| Crystal | Space group | Method | Unit cell volume [Å³] | Number of formula units Z | Volume per atom [Å³] |
|---|---|---|---|---|---|
| La$_{2}$InSi$_{2}$ | Immm, no. 71 | vdW-DF-cx | 245.0 | 2 | 24.50 |